First-principles data

Calculations on orthorhombic intermetallic BaAg5Sn2 (Immm) with DFT-r2SCAN yield an average Ba Bader charge of 1.31 e, an average Ag Bader charge of -0.26 e and an average Sn Bader charge of -0.02 e.
Calculations on trigonal Be3 S4 Te2 Zn3 (P3m1) with DFT-PBEsol yield a θ_D^el of 371.8 K.
With DFT-r2SCAN, we obtain for the monoclinic La1 Mg1 O6 Sb1 Sr1 (010) surface (Pc) a surface energy per unit area of 1.44 J/m^2.
With DFT-r2SCAN, we obtain for tetragonal LaRuGe (lanthanum ruthenium germanide) (I4/mmm) (remark: metallic, and in good metals electrons carry most of the heat) a bulk modulus divided by modulus of rigidity of 1.73, a longitudinal sound velocity v_L of 3.94 km/s, a transverse acoustic velocity of 2.25 km/s, a mean sound velocity v_m of 2.50 km/s, a Debye temperature of 264 K and a minimum phonon thermal conductivity of 0.59 W/(m·K).